Simulation summary

Crystal & Symmetry & Theory & Result \\
\hline
ZrTiGa & I4/mmm & DFT-r2SCAN & unit-cell volume 224.2 Å³; number of atoms in the cell 12 \\
In2H2O2SeS & Pm & DFT-PBEsol & unit cell volume (Z = 1) 129.4 Å³ \\
orthorhombic MgBe2B2O6 & Pnnm, orthorhombic & MACE-MPA-0 (machine-learned potential) & unit cell volume (Z = 2) 173.8 Å³; volume per atom 7.898 Å³ \\
cubic Si4Ge3C & P-43m, cubic & DFT-PBEsol & volume of the unit cell (8 atoms) 143.4 Å³ \\
cubic potassium hexafluorochromate(IV) & Fm-3m, cubic & DFT-PBE & cell volume (36 atoms) 594.7 Å³ \\
LiBC & P63/mmc & rev-vdW-DF2 & unit cell volume (6 atoms) 45.48 Å³ \\
Ba2MnAl2O6 & R-3m & r2SCAN+rVV10 & unit-cell volume (hexagonal axes) 494.9 Å³; number of atoms in the cell 33 \\
Mg5ZnTe6 & P31m & PET-OMAD-S (machine-learned potential) & cell volume 389.2 Å³; number of formula units Z 1 \\
tetragonal Ir4Co & I4/m, tetragonal & DFT-PBEsol & unit cell volume (10 atoms) 133.9 Å³; volume per atom 13.39 Å³ \\
tetragonal Lu2CdIn4Sn & I4/mmm, tetragonal & r2SCAN+rVV10 & conventional cell volume (16 atoms) 370.7 Å³ \\
tetragonal Li4SeS2 & P4mm, tetragonal & DFT-r2SCAN & conventional cell volume 135.9 Å³; number of atoms in the cell 7 \\
NaPb2Br5 & I4/mcm & r2SCAN+rVV10 & cell volume (Z = 4) 949.8 Å³ \\
orthorhombic CaCl2 & Pnnm & DFT-r2SCAN & volume of the conventional unit cell (6 atoms) 168.4 Å³ \\
cubic Laves phase ZrCr2 & - & DFT-PBEsol & unit cell volume 349.9 Å³; number of formula units Z 8; volume per atom 14.58 Å³ \\
InAlSb2 & R3m & DFT-PBE & unit cell volume (hexagonal axes) 395.0 Å³; number of atoms in the cell 12 \\
tetragonal Y2CAs & I-42d, tetragonal & DFT-r2SCAN & unit-cell volume 622.4 Å³; number of atoms in the cell 32; volume per atom 19.45 Å³ \\
tetragonal TaTi2Mo5 & P4_2/mmc, tetragonal & DFT-r2SCAN & conventional cell volume 253.7 Å³; number of formula units Z 2 \\
Ga3AlN2P2 & Cm & PET-MAD-S 1.6 (machine-learned potential) & volume of the unit cell 244.6 Å³; number of formula units Z 2 \\
Zn7Mo6O24 & P-1 & r2SCANh & cell volume 506.9 Å³; number of formula units Z 1 \\
rhombohedral KScC2O6 & R-3, rhombohedral & DFT-r2SCAN & unit cell volume (hexagonal axes) 383.6 Å³; number of atoms in the cell 30 \\
orthorhombic CaMg2Cd & Cmcm, orthorhombic & DFT-r2SCAN & cell volume V 420.6 Å³; number of atoms in the cell 16 \\
orthorhombic LaSn2 & Cmce, orthorhombic & MACE-MPA-0 (machine-learned potential) & conventional cell volume 713.5 Å³; number of atoms in the cell 24; volume per atom 29.73 Å³ \\
orthorhombic In3Ga3PAs5 & Pmm2, orthorhombic & HISS+SOC & cell volume (12 atoms) 295.2 Å³ \\
InO(OH) & Pmn21 & optB86b-vdW & unit-cell volume (8 atoms) 81.28 Å³ \\